compound, symmetry, method, result
RbVTeO6, "P41, No. 76", r2SCAN meta-GGA, volume of the unit cell (36 atoms) 503.3 Å³
CsCu2VTe4, Ama2, r2SCAN meta-GGA, volume of the unit cell 1032 Å³; number of formula units Z 4; volume per atom 32.24 Å³